| formula | space group | case | theory | m*<sub>cond</sub> (electrons, HSE06 bands) [m0] |
|---|---|---|---|---|
| tungsten sulfide selenide | R3m, No. 160 | carriers: electrons | a thermal average over PBEsol's bands (fitted to HSE06's, with spin-orbit coupling) | 0.536 |